FeRbS3Zr in No. 63; r2SCAN + spin-orbit coupling; spin magnetization 0.25 T
CoZn16Zr2 in No. 160; r2SCAN + spin-orbit coupling; spin magnetization 0.07 T
CrMoRh6 in No. 123; r2SCAN + spin-orbit coupling; spin magnetization 0.24 T
As3CoIr4La2 in No. 115; r2SCAN + spin-orbit coupling; spin magnetization 0.16 T
Mn3Ni4Zn in R-3m; r2SCAN + spin-orbit coupling; spin magnetization 1.76 T
Cr2Ir3Ru3 in No. 6; r2SCAN + spin-orbit coupling; spin magnetization 0.18 T
Co4MnZn2 in No. 65; r2SCAN + spin-orbit coupling; spin magnetization 1.40 T
CrFeMn2 in No. 123; r2SCAN + spin-orbit coupling; spin magnetization 0.94 T
FeSb2Zr5 in No. 140; r2SCAN + spin-orbit coupling; spin magnetization 0.19 T
Fe5Pt6W in No. 65; r2SCAN + spin-orbit coupling; spin magnetization 1.10 T
Fe14IrZn in No. 65; r2SCAN + spin-orbit coupling; spin magnetization 2.28 T
VCr3Pt12 in P4/mmm; r2SCAN + spin-orbit coupling; spin magnetization 0.51 T
Cu3FePd4 in No. 123; r2SCAN + spin-orbit coupling; spin magnetization 0.45 T
F6MgMoNa in No. 163; r2SCAN + spin-orbit coupling; spin magnetization 0.30 T
tetragonal Heusler FeRh2Sb; r2SCAN + spin-orbit coupling; spin magnetization 0.70 T [experiment: FeRh2Sb (phase not stated): saturation moment per atom = 0.7 μB (77 K, in 7 kOe)]
CrRh5Zn2 in I4/mmm; r2SCAN + spin-orbit coupling; spin magnetization 0.20 T
Cl9K3V2 in No. 194; r2SCAN + spin-orbit coupling; spin magnetization 0.13 T
Fe4IrV in No. 216; r2SCAN + spin-orbit coupling; spin magnetization 1.34 T
Co2Pd in No. 139; r2SCAN + spin-orbit coupling; spin magnetization 1.30 T
MgNiIr4Ga2 in P4/mmm; r2SCAN + spin-orbit coupling; spin magnetization 0.22 T
Ni5Pd2V in No. 55; r2SCAN + spin-orbit coupling; spin magnetization 0.22 T
FeMo2Ti8 in No. 12; r2SCAN + spin-orbit coupling; spin magnetization 0.21 T
Fe4Ni3Si in No. 71; r2SCAN + spin-orbit coupling; spin magnetization 1.67 T
CrF2K5O4 in No. 38; r2SCAN + spin-orbit coupling; spin magnetization 0.05 T
Ta4Mn5Al in P4/mmm; r2SCAN + spin-orbit coupling; spin magnetization 0.46 T
CoMnNi2 in No. 139; r2SCAN + spin-orbit coupling; spin magnetization 1.75 T
Cr4FeV5 in No. 123; r2SCAN + spin-orbit coupling; spin magnetization 0.23 T
V2NiRh5 in I4/mmm; r2SCAN + spin-orbit coupling; spin magnetization 0.09 T
CoIn3Pt12 in No. 123; r2SCAN + spin-orbit coupling; spin magnetization 0.15 T
L10 CoNi; r2SCAN + spin-orbit coupling; spin magnetization 1.42 T [experiment: Co0.5Ni0.5 (alloy, Fm-3m): saturation moment per atom = 1.14 μB]
V2MoCo9 in P4/mmm; r2SCAN + spin-orbit coupling; spin magnetization 0.41 T
CuFeNi2 in No. 139; r2SCAN + spin-orbit coupling; spin magnetization 1.11 T